Computed values

In2Rh3O8 in C2/m was studied in DFT (r2SCAN), where its net spin moment equals 0.08 μ_B/atom.
Cu2FeBr4 in I-42m, #121 was studied in r2SCAN+U+rVV10, where its Cu local moment equals 0.05 Bohr magnetons, its Fe local moment equals 3.49 Bohr magnetons and its Br local moment equals 0.04 Bohr magnetons.
Sr2MgCu4Zn3 in P-4m2, #115 was studied in DFT (r2SCAN), where its calculated density equals 5.54 g/cm3.
LaOs2B2 in Fddd, #70 was studied in DFT (r2SCAN), where its first-neighbor distance r(Os–B) equals 2.11 Å and its first-neighbor distance r(La–B) equals 2.93 Å.